{"formula": "MgZr(BO3)2", "sg": "R-3", "xc": "r²SCAN", "max. polar LO freq. [1/cm]": 1396}